Simulation summary

- SrAlB3O6F2 [P21/c]: r2SCAN meta-GGA pressure derivative of the band gap 61.9 meV/GPa, computed band gap volume deformation potential -3.63 eV, computed dE_g^dir/d ln V -3.55 eV, bulk modulus −V(∂P/∂V) 58.6 GPa